Calculated properties

rhombohedral CsLi6NbO6 [R-3m] by DFT (r2SCAN) -> principal component of the electric field gradient at the cesium site -9.19 ×10²¹ V/m², EFG asymmetry parameter η at the Cs site 0.00, magnitude of e²qQ/h at the Cs site 0.762 MHz, highest pure quadrupole resonance frequency of cesium 0.163 MHz, principal component of the electric field gradient at the lithium site 0.23 ×10²¹ V/m², EFG asymmetry parameter η at the Li site 0.36